Computed values

Task: estimate the r²SCAN result for Ca2 Rh2 Zn3 (space group C2/m).
Answer: density of states at the Fermi level 0.42 per eV per atom

Task: estimate the LDA (VWN) result for Au5Bi (space group P2/m).
Answer: computed E_gap 0.00 eV

Q: What does r²SCAN give for LiSr3OsO6 (space group R-3c)?
A: The effective mass of electrons is 4.00 m_0.

Task: estimate the r2SCAN+U result for Sr6YFe(BO3)6 (space group R-3).
Answer: opposite-spin valence band edge below the VBM 0.15 eV and onset of opposite-spin states above the bottom of the conduction band 2.84 eV